Simulation summary

compound, space group, case, functional, remark, result
tetragonal scheelite LuNbO4, -, Nb_Lu, DFT-HSE06, further charges may be stable, (+2/+1) charge transition level above the VBM 3.31 eV; (+2/+1) charge transition level below the CBM 2.05 eV; (+1/0) charge transition level above the VBM 4.23 eV; (+1/0) charge transition level below the CBM 1.12 eV
baddeleyite-type NbON, P21/c, N on O's site, r2SCAN with HSE06 band edges, further charges may be stable, (0/-1) charge transition level above the VBM 0.85 eV; (0/-1) charge transition level below the CBM 1.92 eV